DFT results

Formula	Space group	Case	Method	Result
RaCa<sub>2</sub>Y<sub>6</sub>O<sub>12</sub>	P-6	-	r2SCAN meta-GGA	average Bader volume of Ra 25.3 Å³; average Bader volume of Ca 12.4 Å³; average Bader volume of Y 12.4 Å³; average Bader volume of O 15.3 Å³
Ca6ZrSe8	Fm-3m	+2.4% biaxial strain in the (111) plane	DFT (PBEsol)	calculated band gap 1.4 eV